Calculated properties

We ran r²SCAN+rVV10 on the (101̄4) facet of rhombohedral GeSbTe₃ in R3̄, No. 148 (terminated by Te over Ge) and found that its change in distance of the outermost Te atoms from the slab midplane on relaxation is -0.26 Å.

We ran r²SCAN+rVV10 with HSE06 band edges on Se vacancy in CsErZnSe3 in Cmcm (site 8f at 0 0.38 0.56) (remark: further charges may be stable) and found that its photoluminescence linewidth at 300 K for recombination of a conduction-band electron with the defect in charge state +1 is 0.48 eV.